Computed values

MS-PBEl run on Cu2AgAl3O6 (space group C2/m) (remark: doubtful: it includes the strain energy of another functional's geometry) finished: E_f = -2.0 eV/atom
r2SCAN run on In₃O₂Sc₉ (space group P3̄m1, No. 164) finished: E_f = -1.3 eV/atom